* Sc₅ON₄ (Immm): r2SCAN daylight transmission at 10 nm thickness 93 %, hyperbolic bandwidth 0.00 eV, absorptive part ε2 of the interband dielectric function averaged from 800 to 2500 nm 3.8
* Ba₂AlS₄ (P2₁/m): r²SCAN+rVV10 daylight transmission at 10 nm thickness 95 %, hyperbolic bandwidth 1.96 eV, absorptive part ε2 of the interband dielectric function averaged from 800 to 2500 nm 0.71
* Na₄P₃ (Cmcm): r2SCAN daylight transmission at 10 nm thickness 79 %, hyperbolic bandwidth 0.96 eV, absorptive part ε2 of the interband dielectric function averaged from 800 to 2500 nm 1.1
* MgSc₂Hf₃N₆ (C2/m): r2SCAN daylight transmission at 10 nm thickness 92 %, hyperbolic bandwidth 0.00 eV, absorptive part ε2 of the interband dielectric function averaged from 800 to 2500 nm 5.7
* BaSi2 (P6/mmm): r2SCAN daylight transmission at 10 nm thickness 63 %, hyperbolic bandwidth 0.09 eV, absorptive part ε2 of the interband dielectric function averaged from 800 to 2500 nm 24
* PdI2Br (Pmmn): r²SCAN+rVV10 daylight transmission at 10 nm thickness 60 %, hyperbolic bandwidth 0.51 eV, absorptive part ε2 of the interband dielectric function averaged from 800 to 2500 nm 16
* ScMgAg (P6̄2m): r2SCAN daylight transmission at 10 nm thickness 37 %, hyperbolic bandwidth 0.00 eV, absorptive part ε2 of the interband dielectric function averaged from 800 to 2500 nm 36
* Ca₄MgAu (C2/c): r2SCAN daylight transmission at 10 nm thickness 56 %, hyperbolic bandwidth 0.00 eV, absorptive part ε2 of the interband dielectric function averaged from 800 to 2500 nm 34
* 3R-calcium digermanide: r2SCAN daylight transmission at 10 nm thickness 22 %, hyperbolic bandwidth 0.11 eV, absorptive part ε2 of the interband dielectric function averaged from 800 to 2500 nm 2.4
* Y4PSe3 (I4/mmm): r2SCAN daylight transmission at 10 nm thickness 84 %, hyperbolic bandwidth 0.00 eV, absorptive part ε2 of the interband dielectric function averaged from 800 to 2500 nm 16